With r2SCAN+rVV10, we obtain for orthorhombic MnAu5 (Cmmm) a unit cell volume (Z = 2) of 202.9 Å³. Calculations on MgZrRuRh (P-42m) with PET-MAD-S 1.6 (machine-learned potential) yield a cell volume of 256.1 Å³ and a number of atoms in the cell of 16. With r2SCAN, we obtain for Hf8Pd3Zn (P4/mmm) a cell volume V of 231.8 Å³, a number of formula units Z of 1 and a volume per atom of 19.32 Å³. Calculations on monoclinic InGaAl2SbAs3 (Cm) with HSE06 yield a volume of the conventional unit cell of 412.2 Å³ and a number of formula units Z of 2. With r2SCAN+U, we obtain for monoclinic Ca7Cu16NiO32 (C2) a unit cell volume of 1205 Å³ and a number of atoms in the cell of 112. With r2SCAN, we obtain for Pd9Ga2Sb (P4/mmm) a unit-cell volume (Z = 1) of 182.0 Å³ and a volume per atom of 15.17 Å³. Calculations on Na5AlSe2S2 (P21) with PET-OMat-S (machine-learned potential) yield a cell volume V (Z = 2) of 490.8 Å³ and a volume per atom of 24.54 Å³. Calculations on tetragonal Ca2AlNbO6 (I4/m) with r2SCANh yield a conventional cell volume (Z = 2) of 220.4 Å³. Calculations on orthorhombic La2Pd2Cu (Immm) with r2SCAN yield a cell volume (10 atoms) of 222.7 Å³. Calculations on orthorhombic FrCs3CuBr3 (Amm2) with r2SCAN yield a unit cell volume (Z = 2) of 798.6 Å³. With r2SCAN+rVV10, we obtain for cubic Y2ZnSe4 (Fd-3m) a unit cell volume of 1490 Å³ and a number of atoms in the cell of 56. With PBEsol, we obtain for tetragonal Ba4Zn6TlSiSn8 (I-42m) a cell volume V of 1028 Å³ and a number of atoms in the cell of 40. With r2SCAN, we obtain for hexagonal Ba2Pt7In12 (P-6) a volume of the unit cell (Z = 1) of 465.8 Å³. With r2SCAN+U, we obtain for monoclinic MnFeF5 (C2/m) a volume of the unit cell of 412.7 Å³ and a number of formula units Z of 4. Calculations on tetragonal Ca2CrO3I (P4/nmm) with PET-OMat-S+D3(BJ) (machine-learned potential) yield a volume of the conventional unit cell (Z = 2) of 233.3 Å³ and a volume per atom of 16.66 Å³. Calculations on tetragonal MnRhRuO6 (P42nm) with r2SCAN yield a unit-cell volume of 180.4 Å³ and a number of atoms in the cell of 18.